Computed values

Measurements on the interface of GaN with HfO2 find a conduction band offset of 0.9 eV (HfO2's edge is the higher, PEALD HfO2, XPS). At the r2SCAN with hybrid band edges level, amorphous HfO2 on GaN (remark: a learned potential made the glass; this method failed a lab check: barrier for electrons) shows an electron barrier of 2.06 eV.